compound	method	remark	Kubo-Greenwood resistivity at 300 K [μΩ cm]
Ni50W17Ta8B25 glass (at.%)	r²SCAN	a learned potential made the glass	169
W63Ti19Al18 glass (at.%)	r²SCAN	a learned potential made the glass; some cells are partly ordered	163